Calculations on the (321) surface of In2Ga (I4/mcm) with r2SCAN+rVV10 yield a surface energy per unit area of 0.59 J m-2.

With HSE06, we obtain for the (001) ULiN2 surface (I41/amd, #141) (5.5 Å film) (remark: doubtful: it includes the strain energy of another functional's geometry) a surface energy per unit area of 0.74 J m-2.

With PBEsol, we obtain for the (101) CuHfGeSi surface (P4/nmm, #129) (10.3 Å film) a surface energy per unit area of 1.92 J m-2.

Calculations on the (100) Al2NiCo surface (P4/mmm, #123) (terminated by a half-occupied layer of Al over CoNi) with r²SCAN yield a surface energy per unit area of 2.76 J m-2.

With r²SCAN, we obtain for the (201) GaNiTm surface (Pnma, #62) (no spin) a surface energy per unit area of 1.53 J m-2.

Calculations on the (111) surface of Y3Ni19B10 (C2/m) (no spin) with r²SCAN yield a surface energy per unit area of 2.22 J m-2.

With MACE-MPA-0 (machine-learned potential), we obtain for the (10-10) SnPd2 surface (P-62m, #189) (19.2 Å film) a surface energy per unit area of 1.15 J m-2.

Calculations on the (10-11) Zr2BSb surface (P63/mmc, #194) with r²SCAN yield a surface energy per unit area of 1.62 J m-2.

With r²SCAN, we obtain for the (310) ordered Ta0.3Nb0.7 surface (C2/m, #12) a surface energy per unit area of 2.52 J m-2.

With r²SCAN, we obtain for the (001) ScYSb2 surface (Pmmn, #59) (8.4 Å film) a surface energy per unit area of 1.09 J m-2.

With r2SCAN+rVV10, we obtain for the (100) Tl3CsBr4 surface (Pm-3m, #221) a surface energy per unit area of 0.15 J m-2.

With r²SCAN, we obtain for the (011) TbLiO2 surface (Pnma, #62) a surface energy per unit area of 1.04 J m-2.